compound, space group, functional, result
Al3 As5 Ga1 Tl1, "Imm2, no. 44", PBEsol, cell volume V (Z = 2) 482.1 Å³
Bi1 H2 N1 S1, "Immm, no. 71", optB86b-vdW, unit cell volume 330.0 Å³; number of formula units Z 4; volume per atom 16.50 Å³